Task: estimate the r2SCAN+rVV10 result for CoPS3 (C2/m) (remark: in its own antiferromagnetic order).
Answer: net moment 0.00 μB per formula unit